Computed values

Pd2Pt3 (I4/mmm) was studied in r²SCAN, where its real part of the dielectric constant at a wavelength of 633 nm equals -24 and its Im(ε) at 633 nm equals 21.

Gd₃Sn₇ (Cmmm) was studied in r²SCAN, where its real part of the dielectric constant at a wavelength of 633 nm equals -6.4 and its Im(ε) at 633 nm equals 25.

Ba2TmReO6 (Fm-3m) was studied in r²SCAN, where its real part of the dielectric constant at a wavelength of 633 nm equals 4.1 and its Im(ε) at 633 nm equals 0.05.

Within r²SCAN, Mg₄Ni₅Bi₄ (R3m) is found to have a real part of the dielectric constant at a wavelength of 633 nm of 4.9 and an Im(ε) at 633 nm of 9.8.

CoAl₆Si₂ (P6̄2m) was studied in r²SCAN, where its real part of the dielectric constant at a wavelength of 633 nm equals 8.2 and its Im(ε) at 633 nm equals 43.

YSc3Ni2 (C2/m) was studied in r²SCAN, where its real part of the dielectric constant at a wavelength of 633 nm equals -0.13 and its Im(ε) at 633 nm equals 16.

BaSr₂CaPt (P4/mmm) was studied in r²SCAN, where its real part of the dielectric constant at a wavelength of 633 nm equals -8.1 and its Im(ε) at 633 nm equals 7.3.

ZrMnAl₅ (P4/mmm) was studied in r²SCAN, where its real part of the dielectric constant at a wavelength of 633 nm equals -2.1 and its Im(ε) at 633 nm equals 23.

Pd5InGe (P4/mmm) was studied in r²SCAN, where its real part of the dielectric constant at a wavelength of 633 nm equals -10 and its Im(ε) at 633 nm equals 25.

Sc3AgO (I4/mcm) was studied in r²SCAN, where its real part of the dielectric constant at a wavelength of 633 nm equals 2.3 and its Im(ε) at 633 nm equals 17.

Within r²SCAN, Ag2Au6Ga (Immm) is found to have a real part of the dielectric constant at a wavelength of 633 nm of -14 and an Im(ε) at 633 nm of 12.

Zr₃CoGa₅ (P6̄2m) was studied in r²SCAN, where its real part of the dielectric constant at a wavelength of 633 nm equals 6.3 and its Im(ε) at 633 nm equals 30.

Within r²SCAN, MgTiCo₄ (F4̄3m) is found to have a real part of the dielectric constant at a wavelength of 633 nm of -6.5 and an Im(ε) at 633 nm of 22.

Mg₂Bi (I4/mmm) was studied in r²SCAN, where its real part of the dielectric constant at a wavelength of 633 nm equals 5.7 and its Im(ε) at 633 nm equals 28.

Y₂PdAl₆Si₄ (R3̄m) was studied in r²SCAN, where its real part of the dielectric constant at a wavelength of 633 nm equals 8.3 and its Im(ε) at 633 nm equals 24.

CaGa (Cmcm) was studied in r²SCAN, where its real part of the dielectric constant at a wavelength of 633 nm equals -5.7 and its Im(ε) at 633 nm equals 16.

Sr₂IrCuC (P4/mmm) was studied in r²SCAN, where its real part of the dielectric constant at a wavelength of 633 nm equals -0.64 and its Im(ε) at 633 nm equals 14.

Within r²SCAN, Ta₂Mo (P4/mmm) is found to have a real part of the dielectric constant at a wavelength of 633 nm of -2.8 and an Im(ε) at 633 nm of 19.

Within r²SCAN, TbCuPb (P6₃mc) is found to have a real part of the dielectric constant at a wavelength of 633 nm of 9.3 and an Im(ε) at 633 nm of 37.

Ti₄GaAlO₂ (P6̄m2) was studied in r²SCAN, where its real part of the dielectric constant at a wavelength of 633 nm equals 2.8 and its Im(ε) at 633 nm equals 29.

Within r²SCAN, Ca3Mg7Ir4 (C2/m) is found to have a real part of the dielectric constant at a wavelength of 633 nm of -4.6 and an Im(ε) at 633 nm of 19.

Within r²SCAN, Sr₂Ir₄Ge₃Sb (P4̄m2) is found to have a real part of the dielectric constant at a wavelength of 633 nm of -6.0 and an Im(ε) at 633 nm of 16.

Rh₅SnP (P4/mmm) was studied in r²SCAN, where its real part of the dielectric constant at a wavelength of 633 nm equals 3.8 and its Im(ε) at 633 nm equals 22.

Sc₆MgIr₅ (Immm) was studied in r²SCAN, where its real part of the dielectric constant at a wavelength of 633 nm equals -5.6 and its Im(ε) at 633 nm equals 11.